DFT results

GaCl2F [Immm] | r2SCAN | total magnetic moment per formula unit: 0.00 μB
ErMnIr4 [F-43m] | BLYP+U (remark: not the ground state) | total magnetic moment per formula unit: 7.57 μB
Ti5In2 [C2/m] | r2SCAN | total magnetic moment per formula unit: 0.00 μB
HfPd2Mn [I4/mmm] | PBEsol+SOC (remark: other calculations of this phase find no net moment) | total magnetic moment per formula unit: 3.60 μB